First-principles data

* Y3CSb in Cmcm, No. 63: r2SCAN mean Bader atomic volume of yttrium 17.9 Å^3, mean Bader atomic volume of carbon 21.8 Å^3, mean Bader atomic volume of antimony 41.9 Å^3
* Sc6Ga3Al in P21/m, No. 11: r2SCAN mean Bader atomic volume of scandium 13.5 Å^3, mean Bader atomic volume of gallium 29.0 Å^3, mean Bader atomic volume of aluminum 31.7 Å^3
* SrCu4Al8 in I4/mmm, No. 139: r2SCAN mean Bader atomic volume of strontium 16.9 Å^3, mean Bader atomic volume of copper 18.3 Å^3, mean Bader atomic volume of aluminum 13.9 Å^3
* Sc2ZrIr in Pnma, No. 62: r2SCAN mean Bader atomic volume of scandium 13.2 Å^3, mean Bader atomic volume of zirconium 24.2 Å^3, mean Bader atomic volume of iridium 36.0 Å^3
* CuRe2O8 in P-1: r2SCAN+U+rVV10 mean Bader atomic volume of copper 8.7 Å^3, mean Bader atomic volume of rhenium 11.7 Å^3, mean Bader atomic volume of oxygen 16.1 Å^3
* Co3Ti(PO4)4 in Pm, No. 6: r2SCAN+U mean Bader atomic volume of cobalt 8.6 Å^3, mean Bader atomic volume of titanium 7.1 Å^3, mean Bader atomic volume of phosphorus 2.8 Å^3, mean Bader atomic volume of oxygen 14.3 Å^3
* RhPd5 in Cmmm, No. 65: r2SCAN mean Bader atomic volume of rhodium 14.8 Å^3, mean Bader atomic volume of palladium 14.9 Å^3
* Sc6CBi2 in Fm-3m, No. 225: r2SCAN mean Bader atomic volume of scandium 15.0 Å^3, mean Bader atomic volume of carbon 18.2 Å^3, mean Bader atomic volume of bismuth 41.5 Å^3
* K3Re2NCl10 in I4/mmm, No. 139: r2SCAN+rVV10 mean Bader atomic volume of potassium 21.2 Å^3, mean Bader atomic volume of rhenium 12.4 Å^3, mean Bader atomic volume of nitrogen 13.9 Å^3, mean Bader atomic volume of chlorine 29.9 Å^3
* SrAg2InAl in Imm2, No. 44: r2SCAN mean Bader atomic volume of strontium 20.5 Å^3, mean Bader atomic volume of silver 27.4 Å^3, mean Bader atomic volume of indium 27.9 Å^3, mean Bader atomic volume of aluminum 16.4 Å^3
* BaAgZnIn2 in Imm2, No. 44: r2SCAN mean Bader atomic volume of barium 28.4 Å^3, mean Bader atomic volume of silver 25.8 Å^3, mean Bader atomic volume of zinc 21.3 Å^3, mean Bader atomic volume of indium 28.0 Å^3
* Ca2AgIn8 in P4/mmm, No. 123: r2SCAN mean Bader atomic volume of calcium 14.5 Å^3, mean Bader atomic volume of silver 22.0 Å^3, mean Bader atomic volume of indium 28.4 Å^3
* Ca5Y3S8 in R-3m, No. 166: r2SCAN mean Bader atomic volume of calcium 13.2 Å^3, mean Bader atomic volume of yttrium 15.4 Å^3, mean Bader atomic volume of sulfur 30.2 Å^3
* La2ScGa2 in C2/m, No. 12: r2SCAN mean Bader atomic volume of lanthanum 28.2 Å^3, mean Bader atomic volume of scandium 14.7 Å^3, mean Bader atomic volume of gallium 32.9 Å^3
* C18H18S4 in P21/c, No. 14: r2SCAN+rVV10 mean Bader atomic volume of carbon 10.5 Å^3, mean Bader atomic volume of hydrogen 6.1 Å^3, mean Bader atomic volume of sulfur 26.0 Å^3
* Hf6ZnSb2 in P-62m: r2SCAN mean Bader atomic volume of hafnium 18.2 Å^3, mean Bader atomic volume of zinc 20.2 Å^3, mean Bader atomic volume of antimony 29.8 Å^3
* TaMo4Si3 in I4/mcm, No. 140: r2SCAN mean Bader atomic volume of tantalum 13.8 Å^3, mean Bader atomic volume of molybdenum 14.9 Å^3, mean Bader atomic volume of silicon 14.3 Å^3
* LaYNi2Ga2 in P-3m1: r2SCAN mean Bader atomic volume of lanthanum 23.1 Å^3, mean Bader atomic volume of yttrium 15.0 Å^3, mean Bader atomic volume of nickel 19.7 Å^3, mean Bader atomic volume of gallium 20.8 Å^3
* BS2F3 in C2/c, No. 15: r2SCAN+rVV10 mean Bader atomic volume of boron 1.4 Å^3, mean Bader atomic volume of sulfur 27.0 Å^3, mean Bader atomic volume of fluorine 17.2 Å^3
* Rb2NaGaBi2 in Ibam, No. 72: r2SCAN+rVV10 mean Bader atomic volume of rubidium 33.1 Å^3, mean Bader atomic volume of sodium 10.9 Å^3, mean Bader atomic volume of gallium 22.2 Å^3, mean Bader atomic volume of bismuth 58.4 Å^3
* 3R-LiTiS2 in R-3m, No. 166: r2SCAN mean Bader atomic volume of lithium 3.5 Å^3, mean Bader atomic volume of titanium 9.5 Å^3, mean Bader atomic volume of sulfur 26.0 Å^3
* cubic ThP2O7: r2SCAN mean Bader atomic volume of thorium 18.7 Å^3, mean Bader atomic volume of phosphorus 2.8 Å^3, mean Bader atomic volume of oxygen 18.7 Å^3
* KNiTc2O8 in C2/m, No. 12: r2SCAN+U mean Bader atomic volume of potassium 20.1 Å^3, mean Bader atomic volume of nickel 8.6 Å^3, mean Bader atomic volume of technetium 11.7 Å^3, mean Bader atomic volume of oxygen 16.8 Å^3
* BaBi2Sb in P4/mmm, No. 123: r2SCAN+rVV10 mean Bader atomic volume of barium 25.8 Å^3, mean Bader atomic volume of bismuth 34.3 Å^3, mean Bader atomic volume of antimony 35.1 Å^3
* Hf3CoB7 in Cmcm, No. 63: r2SCAN mean Bader atomic volume of hafnium 11.9 Å^3, mean Bader atomic volume of cobalt 9.2 Å^3, mean Bader atomic volume of boron 8.7 Å^3
* Ca2Pt4Ga3Sn in P-4m2, No. 115: r2SCAN mean Bader atomic volume of calcium 13.7 Å^3, mean Bader atomic volume of platinum 25.6 Å^3, mean Bader atomic volume of gallium 14.9 Å^3, mean Bader atomic volume of tin 19.3 Å^3
* Sc6Co5Pt in Cmmm: r2SCAN mean Bader atomic volume of scandium 10.6 Å^3, mean Bader atomic volume of cobalt 20.1 Å^3, mean Bader atomic volume of platinum 26.8 Å^3
* Be2SnGeP4 in I-4: r2SCAN mean Bader atomic volume of beryllium 2.3 Å^3, mean Bader atomic volume of tin 20.7 Å^3, mean Bader atomic volume of germanium 16.4 Å^3, mean Bader atomic volume of phosphorus 26.9 Å^3
* UMnGa5 in P4/mmm, No. 123: r2SCAN mean Bader atomic volume of uranium 20.9 Å^3, mean Bader atomic volume of manganese 13.1 Å^3, mean Bader atomic volume of gallium 18.8 Å^3
* Sr2PdGe2 in C2/m, No. 12: r2SCAN mean Bader atomic volume of strontium 20.4 Å^3, mean Bader atomic volume of palladium 27.5 Å^3, mean Bader atomic volume of germanium 30.7 Å^3
* La3CoBi in Pm-3m: r2SCAN+rVV10 mean Bader atomic volume of lanthanum 26.1 Å^3, mean Bader atomic volume of cobalt 19.5 Å^3, mean Bader atomic volume of bismuth 49.5 Å^3
* CaMg2Rh2 in P4/mbm: r2SCAN mean Bader atomic volume of calcium 13.8 Å^3, mean Bader atomic volume of magnesium 5.9 Å^3, mean Bader atomic volume of rhodium 31.4 Å^3